Simulation summary

## Sc3RuPd2Ga3 in P-62m
DFT (r2SCAN) results
V_zz at the Sc nucleus: 0.75 ×10²¹ V/m²
Sc quadrupolar asymmetry parameter η_Q: 0.86
Sc NQCC (absolute value): 4.01 MHz
highest-frequency Sc NQR line: 0.790 MHz
V_zz at the Ru nucleus: 9.95 ×10²¹ V/m²
Ru quadrupolar asymmetry parameter η_Q: 0.00

## MgZn3Al in P2_1/m
DFT (r2SCAN) results
V_zz at the Mg nucleus: 1.23 ×10²¹ V/m²
Mg quadrupolar asymmetry parameter η_Q: 0.11
Mg NQCC (absolute value): 5.91 MHz
highest-frequency Mg NQR line: 1.77 MHz
V_zz at the Al nucleus: -0.90 ×10²¹ V/m²
Al quadrupolar asymmetry parameter η_Q: 0.41

## BaMgIn in P4/nmm
DFT (r2SCAN) results
V_zz at the Ba nucleus: 3.37 ×10²¹ V/m²
Ba quadrupolar asymmetry parameter η_Q: 0.00
Ba NQCC (absolute value): 19.3 MHz
highest-frequency Ba NQR line: 9.63 MHz
V_zz at the Mg nucleus: 0.09 ×10²¹ V/m²
Mg quadrupolar asymmetry parameter η_Q: 0.00

## Sc2Co4GaGe3 in P-4m2
DFT (r2SCAN) results
V_zz at the Sc nucleus: 1.82 ×10²¹ V/m²
Sc quadrupolar asymmetry parameter η_Q: 0.34
Sc NQCC (absolute value): 9.71 MHz
highest-frequency Sc NQR line: 2.06 MHz
V_zz at the Ga nucleus: -5.64 ×10²¹ V/m²
Ga quadrupolar asymmetry parameter η_Q: 0.04

## MgPt2 in Cmcm
DFT (r2SCAN) results
V_zz at the Mg nucleus: -0.75 ×10²¹ V/m²
Mg quadrupolar asymmetry parameter η_Q: 0.76
Mg NQCC (absolute value): 3.60 MHz
highest-frequency Mg NQR line: 0.990 MHz

## SrFePuO6 in P-31c
r2SCAN+U results
V_zz at the Sr nucleus: -4.01 ×10²¹ V/m²
Sr quadrupolar asymmetry parameter η_Q: 0.00
Sr NQCC (absolute value): 29.5 MHz
highest-frequency Sr NQR line: 4.92 MHz
V_zz at the Fe nucleus: 1.64 ×10²¹ V/m²
Fe quadrupolar asymmetry parameter η_Q: 0.00

## Rb2Li2TiSe4 in P42/mcm
r2SCAN+rVV10 results
V_zz at the Rb nucleus: -0.50 ×10²¹ V/m²
Rb quadrupolar asymmetry parameter η_Q: 0.82
Rb NQCC (absolute value): 1.62 MHz
highest-frequency Rb NQR line: 0.896 MHz
V_zz at the Li nucleus: 0.052 ×10²¹ V/m²
Li quadrupolar asymmetry parameter η_Q: 0.67

## RbNa5Te3 in Cmcm
r2SCAN+rVV10 results
V_zz at the Rb nucleus: 3.81 ×10²¹ V/m²
Rb quadrupolar asymmetry parameter η_Q: 0.27
Rb NQCC (absolute value): 12.3 MHz
highest-frequency Rb NQR line: 6.22 MHz

## ScNi2Ir in P4/mmm
DFT (r2SCAN) results
V_zz at the Sc nucleus: 1.90 ×10²¹ V/m²
Sc quadrupolar asymmetry parameter η_Q: 0.00
Sc NQCC (absolute value): 10.1 MHz
highest-frequency Sc NQR line: 2.17 MHz
V_zz at the Ni nucleus: -2.18 ×10²¹ V/m²
Ni quadrupolar asymmetry parameter η_Q: 0.97

## InSn4Bi in C2/m
DFT (r2SCAN) results
V_zz at the In nucleus: 7.79 ×10²¹ V/m²
In quadrupolar asymmetry parameter η_Q: 0.70
In NQCC (absolute value): 145 MHz
highest-frequency In NQR line: 23.2 MHz
V_zz at the Bi nucleus: 13.4 ×10²¹ V/m²
Bi quadrupolar asymmetry parameter η_Q: 0.29

## Pd8Cu2Au3 in P2/m
DFT (r2SCAN) results
V_zz at the Cu nucleus: 0.53 ×10²¹ V/m²
Cu quadrupolar asymmetry parameter η_Q: 0.17
Cu NQCC (absolute value): 2.82 MHz
highest-frequency Cu NQR line: 1.42 MHz

## Y6TeO12 in R-3
DFT (r2SCAN) results
V_zz at the Y nucleus: -13.0 ×10²¹ V/m²
Y quadrupolar asymmetry parameter η_Q: 0.33
V_zz at the Te nucleus: 2.91 ×10²¹ V/m²
Te quadrupolar asymmetry parameter η_Q: 0.00

## dithallium selenide in P-3m1
r2SCAN+rVV10 results
V_zz at the Tl nucleus: -2.80 ×10²¹ V/m²
Tl quadrupolar asymmetry parameter η_Q: 0.00
V_zz at the Se nucleus: -7.83 ×10²¹ V/m²
Se quadrupolar asymmetry parameter η_Q: 0.00

## HfCuAl5 in P4/mmm
DFT (r2SCAN) results
V_zz at the Hf nucleus: -3.36 ×10²¹ V/m²
Hf quadrupolar asymmetry parameter η_Q: 0.00
Hf NQCC (absolute value): 274 MHz
highest-frequency Hf NQR line: 58.7 MHz
V_zz at the Cu nucleus: 2.01 ×10²¹ V/m²
Cu quadrupolar asymmetry parameter η_Q: 0.00

## Ag2TcI6 in R-3
r2SCAN+rVV10 results
V_zz at the I nucleus: 38.2 ×10²¹ V/m²
I quadrupolar asymmetry parameter η_Q: 0.17
I NQCC (absolute value): 635 MHz
highest-frequency I NQR line: 189 MHz

## MnCr2VO6 in P1
r2SCAN+U results
V_zz at the Mn nucleus: 3.35 ×10²¹ V/m²
Mn quadrupolar asymmetry parameter η_Q: 0.19
Mn NQCC (absolute value): 26.7 MHz
highest-frequency Mn NQR line: 7.96 MHz
V_zz at the V nucleus: 7.16 ×10²¹ V/m²
V quadrupolar asymmetry parameter η_Q: 0.08

## LiAc2SbO6 in C2/m
DFT (r2SCAN) results
V_zz at the Sb nucleus: -0.75 ×10²¹ V/m²
Sb quadrupolar asymmetry parameter η_Q: 0.45
Sb NQCC (absolute value): 9.91 MHz
highest-frequency Sb NQR line: 2.87 MHz

## Pb2CdCl6 in Pnnm
r2SCAN+rVV10 results
V_zz at the Pb nucleus: 5.51 ×10²¹ V/m²
Pb quadrupolar asymmetry parameter η_Q: 0.35
V_zz at the Cd nucleus: -1.23 ×10²¹ V/m²
Cd quadrupolar asymmetry parameter η_Q: 0.13

## RbAgC2 in P4/mmm
DFT (r2SCAN) results
V_zz at the C nucleus: -4.67 ×10²¹ V/m²
C quadrupolar asymmetry parameter η_Q: 0.00

## K3Ir2O6 in R-3
DFT (r2SCAN) results
V_zz at the K nucleus: 2.65 ×10²¹ V/m²
K quadrupolar asymmetry parameter η_Q: 0.84
K NQCC (absolute value): 3.86 MHz
highest-frequency K NQR line: 2.14 MHz

## CuC10N2H6Br6 in P-1
r2SCAN+rVV10 results
V_zz at the Cu nucleus: -3.98 ×10²¹ V/m²
Cu quadrupolar asymmetry parameter η_Q: 0.38
Cu NQCC (absolute value): 21.2 MHz
highest-frequency Cu NQR line: 10.8 MHz
V_zz at the N nucleus: -5.12 ×10²¹ V/m²
N quadrupolar asymmetry parameter η_Q: 0.23

## PtGeSi in P21/c
DFT (r2SCAN) results
V_zz at the Ge nucleus: 3.11 ×10²¹ V/m²
Ge NQCC (absolute value): 14.7 MHz
highest-frequency Ge NQR line: 2.44 MHz
V_zz at the Si nucleus: -3.97 ×10²¹ V/m²
Si quadrupolar asymmetry parameter η_Q: 0.87

## YCrSe3 in Pnma
DFT (r2SCAN) results
V_zz at the Y nucleus: -3.61 ×10²¹ V/m²
Y quadrupolar asymmetry parameter η_Q: 0.79
V_zz at the Cr nucleus: -1.24 ×10²¹ V/m²
Cr quadrupolar asymmetry parameter η_Q: 0.94
Cr NQCC (absolute value): 4.51 MHz
highest-frequency Cr NQR line: 2.57 MHz

## LaRhGe in P2_1/c
DFT (r2SCAN) results
V_zz at the La nucleus: 4.64 ×10²¹ V/m²
La quadrupolar asymmetry parameter η_Q: 0.61
La NQCC (absolute value): 23.1 MHz
highest-frequency La NQR line: 4.76 MHz
V_zz at the Rh nucleus: 17.4 ×10²¹ V/m²
Rh quadrupolar asymmetry parameter η_Q: 0.42

## ordered Hf0.5Ti1.5Mn in P4/mmm
DFT (r2SCAN) results
V_zz at the Hf nucleus: 2.47 ×10²¹ V/m²
Hf quadrupolar asymmetry parameter η_Q: 0.00
Hf NQCC (absolute value): 201 MHz
highest-frequency Hf NQR line: 43.1 MHz
V_zz at the Mn nucleus: 0.37 ×10²¹ V/m²
Mn quadrupolar asymmetry parameter η_Q: 0.00

## Cs2HgBr in Cmcm
r2SCAN+rVV10 results
V_zz at the Br nucleus: -0.96 ×10²¹ V/m²
Br quadrupolar asymmetry parameter η_Q: 0.46
Br NQCC (absolute value): 7.19 MHz
highest-frequency Br NQR line: 3.72 MHz

## CrTiTe4 in P2/m
r2SCAN+rVV10 results
V_zz at the Cr nucleus: -2.07 ×10²¹ V/m²
Cr quadrupolar asymmetry parameter η_Q: 0.77
Cr NQCC (absolute value): 7.53 MHz
highest-frequency Cr NQR line: 4.12 MHz
V_zz at the Ti nucleus: -2.77 ×10²¹ V/m²
Ti quadrupolar asymmetry parameter η_Q: 0.23

## C10H12ClNO2 in P-1
r2SCAN+rVV10 results
V_zz at the N nucleus: -10.4 ×10²¹ V/m²
N quadrupolar asymmetry parameter η_Q: 0.26
N NQCC (absolute value): 5.12 MHz
highest-frequency N NQR line: 4.17 MHz
V_zz at the Cl nucleus: 34.7 ×10²¹ V/m²
Cl quadrupolar asymmetry parameter η_Q: 0.09

## Nb6CP2 in C2/m
DFT (r2SCAN) results
V_zz at the C nucleus: 0.24 ×10²¹ V/m²
C quadrupolar asymmetry parameter η_Q: 0.63
V_zz at the P nucleus: 1.53 ×10²¹ V/m²
P quadrupolar asymmetry parameter η_Q: 0.14

## ScNbCo2Sb2 in Pmn2_1
DFT (r2SCAN) results
V_zz at the Sc nucleus: 0.84 ×10²¹ V/m²
Sc quadrupolar asymmetry parameter η_Q: 0.20
Sc NQCC (absolute value): 4.45 MHz
highest-frequency Sc NQR line: 0.951 MHz
V_zz at the Nb nucleus: -1.14 ×10²¹ V/m²
Nb quadrupolar asymmetry parameter η_Q: 0.49

## Sr2Pt3AuGe4 in P-4m2
DFT (r2SCAN) results
V_zz at the Sr nucleus: 0.95 ×10²¹ V/m²
Sr quadrupolar asymmetry parameter η_Q: 0.83
Sr NQCC (absolute value): 6.98 MHz
highest-frequency Sr NQR line: 1.10 MHz

## SrNi2IrGa4 in R-3m
DFT (r2SCAN) results
V_zz at the Sr nucleus: -0.04 ×10²¹ V/m²
V_zz at the Ni nucleus: -1.34 ×10²¹ V/m²
Ni quadrupolar asymmetry parameter η_Q: 0.00